Compound  Space group  Theory  Remark  Result
CrCuTeO6  Pnn2  r²SCAN+U  -  unit-cell volume (Z = 2) 185.4 Å³
SnPb2Mg2S5  R3m  MACE-MPA-0 (machine-learned potential)  -  volume of the conventional unit cell (hexagonal axes, Z = 3) 688.0 Å³
Pt4LaCa  F-43m  PBEsol  -  cell volume V 452.8 Å³; number of atoms in the cell 24
Sn2SSe  P4/mmm  revPBE  -  volume of the unit cell 108.1 Å³; number of formula units Z 1
PbCdGeO4  Pmc21  mBEEF  doubtful: the cell isn't fully relaxed  volume of the conventional unit cell (14 atoms) 201.8 Å³
WZnPb2O6  Fm-3m  AM05  -  volume of the unit cell 505.5 Å³; number of formula units Z 4; volume per atom 12.64 Å³
In2SbAs  P-4m2  r²SCAN  -  cell volume 127.1 Å³; number of formula units Z 1
WHf3Ti2C3  P3m1  PET-OMAD-S (machine-learned potential)  -  cell volume (9 atoms) 128.6 Å³
Mn3Ir2Al3  P-6m2  PBE  -  cell volume V 122.0 Å³; number of atoms in the cell 8
TiLiO2  P-3m1  MACE-MPA-0 (machine-learned potential)  -  cell volume V (4 atoms) 37.86 Å³
WGe2  I4/mmm  CHGNet 0.3.0 (machine-learned potential)  -  conventional cell volume (Z = 2) 92.93 Å³
TiZrO4  I-4m2  r²SCAN  -  volume of the unit cell 154.9 Å³; number of atoms in the cell 12